At the DFT (PBEsol) level, Pb<sub>8</sub>Si<sub>7</sub>C (space group R3m, No. 160) (remark: without LO-TO splitting) shows a highest Γ-point phonon frequency of 459 cm-1. According to HSEsol, Ag<sub>2</sub>SbS<sub>3</sub> (space group Imm2, No. 44) (remark: doubtful: it relaxed to a cell whose proportions differ from the given one's by over 8%; without LO-TO splitting) has a highest Γ-point phonon frequency of 365 cm-1. At the optB88-vdW level, Sr<sub>2</sub>PCl (space group R-3m, No. 166) (remark: without LO-TO splitting) shows a highest Γ-point phonon frequency of 247 cm-1. According to rVV10, C<sub>4</sub>H<sub>12</sub>I<sub>6</sub>O<sub>4</sub>Ta<sub>2</sub> (space group P-1, No. 2) (remark: without LO-TO splitting) has a highest Γ-point phonon frequency of 3067 cm-1.